Calculated properties

Within DFT-r2SCAN, orthorhombic Ca3 Sn5 in Cmcm is found to have a mean atoms-in-molecules (AIM) charge on Ca of 1.36 e and a mean atoms-in-molecules (AIM) charge on Sn of -0.81 e.
triclinic Cu1 F6 Te1 in P-1 was studied in DFT-r2SCAN, where its electron effective mass mn* (density of states) equals 3.5 m₀, its conduction-band effective DOS at room temperature equals 1.6e+20 per cm³, its energy offset of the next same-spin conduction band equals 3.05 eV, its hole effective mass equals 1.3 m₀, its density of states effective mass of holes equals 1.7 m₀ and its NV (300 K) equals 5.5e+19 per cm³.